DFT results

Compound & Symmetry & System & Theory & Result \\
\hline
CoB2O4 & C2/c & spins parallel & HSE & net magnetization 0.4 Bohr magnetons per atom \\
FeNi6Rh & P-6m2 & - & r²SCAN & 3d orbital population per Fe atom (occupied states) 6.6; EF-referenced center of mass of the occupied Fe 3d partial DOS -3.78 eV; 3d orbital population per Ni atom (occupied states) 8.8; EF-referenced center of mass of the occupied Ni 3d partial DOS -2.46 eV; 4d orbital population per Rh atom (occupied states) 8.3; EF-referenced center of mass of the occupied Rh 4d partial DOS -3.48 eV \\